DFT results

| crystal | space group | functional | unit cell volume (Z = 1) [Å³] |
|---|---|---|---|
| Mg3Cr2ReO8 | P-4m2 | r2SCAN meta-GGA | 141.1 |